Calculated properties

We ran r2SCAN on Zr5Ru19P12 (P-62m, No. 189) and found that its energy above the convex hull is 0.0 meV per atom, its E_coh is 6.13 eV atom⁻¹, its density of states at the Fermi level is 0.46 per eV per atom, its unrenormalized Sommerfeld coefficient γ0 is 39.2 mJ/(mol K²) and its D_calc is 8.90 g cm⁻³. When Y3PdZn2 (P-3m1, No. 164) is calculated with r2SCAN, the energy above the convex hull is 9 meV per atom, the E_coh is 3.79 eV atom⁻¹, the density of states at the Fermi level is 0.51 per eV per atom, the unrenormalized Sommerfeld coefficient γ0 is 7.20 mJ/(mol K²) and the D_calc is 6.30 g cm⁻³. We ran PBEsol+DMFT on Zr5Mo2 (I4/mmm, No. 139) and found that its γ is 26.754 mJ/(mol K²). We ran r2SCAN on La2Ni4AuSn3 (P-4m2) and found that its energy above the convex hull is 57 meV per atom, its E_coh is 4.49 eV atom⁻¹, its density of states at the Fermi level is 0.72 per eV per atom, its unrenormalized Sommerfeld coefficient γ0 is 17.0 mJ/(mol K²), its D_calc is 8.86 g cm⁻³ and its formation energy with SOC is -0.523 eV atom⁻¹. We ran r2SCAN on Ca2Pd3SnGe4 (P-4m2, No. 115) and found that its energy above the convex hull is 59 meV per atom, its E_coh is 4.11 eV atom⁻¹, its density of states at the Fermi level is 0.33 per eV per atom, its unrenormalized Sommerfeld coefficient γ0 is 7.8 mJ/(mol K²), its D_calc is 6.80 g cm⁻³ and its formation energy with SOC is -0.581 eV atom⁻¹. When amorphous In72Si22Ge6 oxide is calculated with r²SCAN+rVV10 (remark: a learned potential made the glass), the phonon entropy Sph (T = 300 K) is 2.43 k_B per atom and the ZPVE is 72.1 meV per atom. When Y2Cu7Al12 (P-3, No. 147) is calculated with r2SCAN, the energy above the convex hull is 64 meV per atom, the E_coh is 4.06 eV atom⁻¹, the density of states at the Fermi level is 0.30 per eV per atom, the unrenormalized Sommerfeld coefficient γ0 is 14.7 mJ/(mol K²) and the D_calc is 4.70 g cm⁻³. We ran r2SCAN on Y2Ag3Al5 (Ibam, No. 72) and found that its energy above the convex hull is 34 meV per atom, its E_coh is 3.86 eV atom⁻¹, its density of states at the Fermi level is 0.35 per eV per atom, its unrenormalized Sommerfeld coefficient γ0 is 8.3 mJ/(mol K²) and its D_calc is 5.37 g cm⁻³. When ScPd6Si4 (P-6m2) is calculated with r2SCAN, the energy above the convex hull is 1 meV per atom, the E_coh is 5.06 eV atom⁻¹, the density of states at the Fermi level is 0.36 per eV per atom, the unrenormalized Sommerfeld coefficient γ0 is 9.2 mJ/(mol K²) and the D_calc is 8.04 g cm⁻³. When NiH (Fm-3m, No. 225) (element: H) is calculated with r²SCAN, harmonic, the ω_upper/ω_lower of the lowest phonon gap (r2SCAN, 1 if none) is 1.89, the r2SCAN zero-point vibrational energy is 81.1 meV per atom, the r2SCAN phonon entropy Sph(298 K) is 34.2 J/(mol K), the H phonon band center from r2SCAN is 689 cm^-1, the H-sublattice mean force constant at the r2SCAN level is 29 N/m and the r2SCAN rms vibrational amplitude of H per Cartesian direction at 0 K is 0.1575 angstrom. When W2NiAl3 (R-3m, No. 166) is calculated with PBEsol+DMFT, the γ is 6.450 mJ/(mol K²). When Y2PdPt (P4/mmm) is calculated with r2SCAN, the energy above the convex hull is 52 meV per atom, the E_coh is 5.60 eV atom⁻¹, the density of states at the Fermi level is 0.54 per eV per atom, the unrenormalized Sommerfeld coefficient γ0 is 5.08 mJ/(mol K²), the D_calc is 9.38 g cm⁻³ and the formation energy with SOC is -1.077 eV atom⁻¹. We ran PBEsol+DMFT on Nb4W2CoNi (R-3m, No. 166) ((0001) biaxial strain, ε = +1%) and found that its γ is 30.936 mJ/(mol K²). We ran PBEsol+DMFT on PdNi4(100) surface (C2/m, No. 12) (film 3.6 angstroms in thickness) and found that its γ is 218.75 mJ/(mol K²). We ran r2SCAN on Ni2Rh4Zn (C2/m, No. 12) and found that its energy above the convex hull is 56 meV per atom, its E_coh is 4.72 eV atom⁻¹, its density of states at the Fermi level is 0.97 per eV per atom, its unrenormalized Sommerfeld coefficient γ0 is 16.03 mJ/(mol K²) and its D_calc is 10.93 g cm⁻³. We ran r2SCAN on HfRh2Ir (P4/mmm, No. 123) and found that its energy above the convex hull is 1 meV per atom, its E_coh is 6.90 eV atom⁻¹, its density of states at the Fermi level is 0.73 per eV per atom, its unrenormalized Sommerfeld coefficient γ0 is 6.84 mJ/(mol K²), its D_calc is 15.84 g cm⁻³ and its formation energy with SOC is -0.805 eV atom⁻¹.